Simulation summary

Task: estimate the r²SCAN result for SrAgGa$_{3}$ [I$\bar{4}$m2].
Answer: distance to the convex hull 0.0 meV/atom, cohesive energy 3.06 eV/atom, DOS at E$_{F}$ 0.30 per eV per atom, γ$_{band}$ 3.55 mJ/(mol K²) and density 6.36 g/cc

Q: What does r²SCAN give for Pa$_{2}$Co$_{6}$C [Fm$\bar{3}$m]?
A: The distance to the convex hull is 77 meV/atom, the cohesive energy is 5.55 eV/atom, the DOS at E$_{F}$ is 0.28 per eV per atom, the γ$_{band}$ is 5.94 mJ/(mol K²), the density is 12.23 g/cc and the formation energy with SOC is -0.170 eV/atom.

Q: What does r²SCAN give for ordered Hf$_{0.5}$Ti$_{0.5}$Cu [Pmmn]?
A: The distance to the convex hull is 55 meV/atom, the cohesive energy is 4.82 eV/atom, the DOS at E$_{F}$ is 0.54 per eV per atom, the γ$_{band}$ is 2.54 mJ/(mol K²), the density is 9.46 g/cc and the formation energy with SOC is -0.110 eV/atom.

Task: estimate the r²SCAN result for Zr7In3N2 [Cmmm].
Answer: distance to the convex hull 72 meV/atom, cohesive energy 5.60 eV/atom, DOS at E$_{F}$ 0.52 per eV per atom, γ$_{band}$ 14.8 mJ/(mol K²) and density 7.33 g/cc

Q: What does r²SCAN give for SrPd$_{6}$Cu$_{6}$ [Immm]?
A: The distance to the convex hull is 13 meV/atom, the cohesive energy is 4.06 eV/atom, the DOS at E$_{F}$ is 0.30 per eV per atom, the γ$_{band}$ is 9.2 mJ/(mol K²) and the density is 9.69 g/cc.

Q: What does r²SCAN give for PdIn$_{2}$ [Fddd]?
A: The distance to the convex hull is 42 meV/atom, the cohesive energy is 3.41 eV/atom, the DOS at E$_{F}$ is 0.31 per eV per atom, the γ$_{band}$ is 2.19 mJ/(mol K²) and the density is 9.08 g/cc.

Task: estimate the r²SCAN result for IrZn$_{3}$ [Pmmn].
Answer: distance to the convex hull 9 meV/atom, cohesive energy 3.15 eV/atom, DOS at E$_{F}$ 0.33 per eV per atom, γ$_{band}$ 3.12 mJ/(mol K²), density 11.79 g/cc and formation energy with SOC -0.254 eV/atom

Task: estimate the r²SCAN result for LaCuZn$_{11}$ [C2/m].
Answer: distance to the convex hull 46 meV/atom, cohesive energy 2.07 eV/atom, DOS at E$_{F}$ 0.24 per eV per atom, γ$_{band}$ 7.4 mJ/(mol K²) and density 7.61 g/cc

Q: What does r²SCAN give for Y2AuZn4Al3 [P-4m2]?
A: The distance to the convex hull is 78 meV/atom, the cohesive energy is 3.29 eV/atom, the DOS at E$_{F}$ is 0.35 per eV per atom, the γ$_{band}$ is 8.3 mJ/(mol K²), the density is 6.45 g/cc and the formation energy with SOC is -0.462 eV/atom.

Task: estimate the r²SCAN result for Ag$_{8}$Al$_{3}$ [C2/m].
Answer: distance to the convex hull 28 meV/atom, cohesive energy 3.10 eV/atom, DOS at E$_{F}$ 0.27 per eV per atom, γ$_{band}$ 7.0 mJ/(mol K²) and density 8.60 g/cc

Q: What does r²SCAN give for Y$_{2}$Ru$_{3}$PtSi$_{4}$ [P$\bar{4}$m2]?
A: The distance to the convex hull is 0.0 meV/atom, the cohesive energy is 6.18 eV/atom, the DOS at E$_{F}$ is 0.35 per eV per atom, the γ$_{band}$ is 8.2 mJ/(mol K²), the density is 7.91 g/cc and the formation energy with SOC is -1.029 eV/atom.

Task: estimate the r²SCAN result for Y2ScGa2 [C2/m].
Answer: distance to the convex hull 58 meV/atom, cohesive energy 4.19 eV/atom, DOS at E$_{F}$ 0.60 per eV per atom, γ$_{band}$ 7.05 mJ/(mol K²) and density 4.98 g/cc

Q: What does r²SCAN give for Ru$_{3}$PtAl$_{4}$ [R$\bar{3}$m]?
A: The distance to the convex hull is 0.0 meV/atom, the cohesive energy is 5.77 eV/atom, the DOS at E$_{F}$ is 0.27 per eV per atom, the γ$_{band}$ is 5.12 mJ/(mol K²), the density is 9.41 g/cc and the formation energy with SOC is -0.898 eV/atom.

Task: estimate the r²SCAN result for BiFeOTe2 [P1].
Answer: distance to the convex hull 271 meV/atom, cohesive energy 3.32 eV/atom, DOS at E$_{F}$ 0.30 per eV per atom, γ$_{band}$ 3.50 mJ/(mol K²), density 7.67 g/cc and formation energy with SOC -0.389 eV/atom

Q: What does r²SCAN give for Ta4Nb3Pd [P4/mmm]?
A: The distance to the convex hull is 50 meV/atom, the cohesive energy is 6.97 eV/atom, the DOS at E$_{F}$ is 0.94 per eV per atom, the γ$_{band}$ is 17.76 mJ/(mol K²), the density is 13.06 g/cc and the formation energy with SOC is -0.070 eV/atom.

Task: estimate the r²SCAN result for Zr$_{5}$SnSi$_{2}$ [I4/mcm].
Answer: distance to the convex hull 13 meV/atom, cohesive energy 5.93 eV/atom, DOS at E$_{F}$ 0.80 per eV per atom, γ$_{band}$ 15.04 mJ/(mol K²), density 6.44 g/cc and formation energy with SOC -0.797 eV/atom

Q: What does r²SCAN give for Mo2IrB2 [P4/mbm]?
A: The distance to the convex hull is 57 meV/atom, the cohesive energy is 6.57 eV/atom, the DOS at E$_{F}$ is 0.37 per eV per atom, the γ$_{band}$ is 4.35 mJ/(mol K²), the density is 11.99 g/cc and the formation energy with SOC is -0.413 eV/atom.

Task: estimate the r²SCAN result for CaTiIr$_{2}$Ga [I$\bar{4}$m2].
Answer: distance to the convex hull 52 meV/atom, cohesive energy 5.52 eV/atom, DOS at E$_{F}$ 0.50 per eV per atom, γ$_{band}$ 5.95 mJ/(mol K²), density 9.68 g/cc and formation energy with SOC -0.739 eV/atom

Q: What does r²SCAN give for YGa$_{2}$Al [P4/mmm]?
A: The distance to the convex hull is 84 meV/atom, the cohesive energy is 3.84 eV/atom, the DOS at E$_{F}$ is 0.40 per eV per atom, the γ$_{band}$ is 3.76 mJ/(mol K²) and the density is 5.56 g/cc.

Q: What does r²SCAN give for Ca$_{2}$InSbN [P4/mmm]?
A: The distance to the convex hull is 99 meV/atom, the cohesive energy is 3.62 eV/atom, the DOS at E$_{F}$ is 0.15 per eV per atom, the γ$_{band}$ is 1.80 mJ/(mol K²), the density is 4.95 g/cc and the formation energy with SOC is -0.841 eV/atom.

Q: What does r²SCAN+U give for YCu$_{3}$V$_{4}$O$_{12}$ [C2/m]?
A: The distance to the convex hull is 41 meV/atom, the DOS at E$_{F}$ is 0.12 per eV per atom, the γ$_{band}$ is 5.6 mJ/(mol K²) and the density is 5.74 g/cc.

Q: What does r²SCAN give for Hf2TiP2 [P4/mbm]?
A: The distance to the convex hull is 93 meV/atom, the cohesive energy is 6.05 eV/atom, the DOS at E$_{F}$ is 0.32 per eV per atom, the γ$_{band}$ is 3.80 mJ/(mol K²), the density is 9.56 g/cc and the formation energy with SOC is -1.210 eV/atom.

Q: What does r²SCAN give for Hf$_{2}$ZrNi [P4/mmm]?
A: The distance to the convex hull is 74 meV/atom, the cohesive energy is 5.95 eV/atom, the DOS at E$_{F}$ is 0.88 per eV per atom, the γ$_{band}$ is 8.24 mJ/(mol K²), the density is 11.05 g/cc and the formation energy with SOC is -0.192 eV/atom.

Task: estimate the r²SCAN result for IrPtGa2 [P4/mmm].
Answer: distance to the convex hull 103 meV/atom, cohesive energy 5.09 eV/atom, DOS at E$_{F}$ 0.25 per eV per atom, γ$_{band}$ 2.32 mJ/(mol K²), density 15.28 g/cc and formation energy with SOC -0.442 eV/atom